Ba4Ni4MoO3(PO4)(P2O7)3 in P1 by r2SCAN+U → cell volume 577.3 Å³, number of atoms in the cell 44
TaNb$_2$Os$_4$Ir in Pmmm by r2SCAN meta-GGA → cell volume 123.8 Å³, number of atoms in the cell 8